Task: estimate the r2SCAN meta-GGA result for ThCu6 in Pnma.
Answer: net magnetic moment 0.00 μB/formula unit

Q: What does revTPSS give for In2FeCo9N3 in No. 164 (remark: another spin order may be lower)?
A: The total magnetic moment is 13.80 μB/formula unit.

Task: estimate the optB86b-vdW result for plutonium diselenide in No. 129.
Answer: magnetic moment per formula unit 4.93 μB

Q: What does r2SCAN+U give for MnCr3V4O16 in No. 10?
A: The magnetic moment is 1.00 μB/formula unit.

Task: estimate the optB86b-vdW result for chalcopyrite BeSnAs2.
Answer: total magnetic moment 0.00 μB per formula unit

Q: What does r2SCAN meta-GGA give for MnCuZnAl in F-43m?
A: The magnetic moment is 3.79 μB per formula unit.

Q: What does HSEsol give for AgMg26Se26At in No. 8?
A: The total magnetic moment is 0.00 μB/formula unit.

Task: estimate the GGA-PBE result for RbGd2F7 in No. 113.
Answer: magnetic moment per formula unit 0.00 μB

Q: What does DFT-LDA give for Tm2Au2In in No. 127 (remark: other calculations of this phase find no net moment)?
A: The magnetic moment is 2.54 μB per formula unit.

Q: What does GGA-PBEsol give for aluminum arsenide?
A: The total magnetic moment is 0.00 μB per formula unit.

Q: What does r2SCAN+U give for Ra2UPuO6 in No. 225?
A: The magnetic moment is 6.0 μB per formula unit.

Q: What does PW91 give for jacobsite (Fe2MnO4) (remark: not the ground state)?
A: The magnetic moment is 11.49 μB per formula unit.

Task: estimate the GGA-PBE result for KScS2 in R-3m.
Answer: magnetic moment 0.00 μB per formula unit

Q: What does r2SCAN+rVV10 give for LiCa2AuP2 in P-6m2?
A: The total spin moment is 0.00 μB/formula unit.

Q: What does r2SCAN meta-GGA give for CuGeAsTe in No. 31?
A: The total spin moment per formula unit is 0.00 μB.

Q: What does r2SCAN meta-GGA give for ZnAl4ON4 in P63mc?
A: The total spin moment per formula unit is 0.00 μB.

Task: estimate the r2SCAN meta-GGA result for Y3Ni3InSb2 in No. 44.
Answer: magnetic moment per formula unit 0.00 μB

Task: estimate the r2SCAN+rVV10 result for LiGaAlSnSb in No. 160.
Answer: total magnetic moment per formula unit 0.00 μB

Task: estimate the r2SCAN+rVV10 result for Cs3Sn2H4F7 in No. 12.
Answer: magnetic moment per formula unit 0.00 μB

Q: What does r2SCAN0 give for Sr3CaO4 in No. 221?
A: The net moment per formula unit is 0.00 μB.

Task: estimate the r2SCAN+rVV10 result for Zn2SnSe4 in No. 82.
Answer: magnetic moment 0.00 μB per formula unit

Task: estimate the r2SCAN meta-GGA result for ErTmAu2 in No. 225 (remark: 4f moments left out).
Answer: M_tot per f.u. 0.00 Bohr magnetons

Q: What does r2SCAN meta-GGA give for VW2Mo2 in No. 139?
A: The magnetic moment is 0.00 μB per formula unit.

Q: What does DSH give for HMnOI in Pmc21?
A: The M_tot per f.u. is 0.00 Bohr magnetons.